CrNbSe2S2, two-dimensional (2D) nanosheet / HSEsol / highest spin magnetic moment among all atomic sites: 2.941 μB
TiSiC2 [R3m, No. 160] / DFT (PBE) / conduction-band effective mass: 0.82 m₀